Formula, Space group, System, Functional, Result
cubic Mg1 Ru2 Ta1, "Fm-3m, #225", compare: structure, DFT-PBEsol, PBEsol equilibrium volume 14.84 A^3/atom; energy of formation ΔE_f (GGA-PBEsol) -0.293 eV atom⁻¹
AlGeO3, P-31m, compare: mixture, DFT-PBEsol, PBEsol equilibrium volume 11.73 A^3/atom; energy of formation ΔE_f (GGA-PBEsol) -2.318 eV atom⁻¹
Fe7CoAlSn, R3m, compare: mixture, DFT-PBEsol, PBEsol equilibrium volume 11.82 A^3/atom; energy of formation ΔE_f (GGA-PBEsol) -0.048 eV atom⁻¹; maximum local magnetic moment (PBEsol) 2.53 μB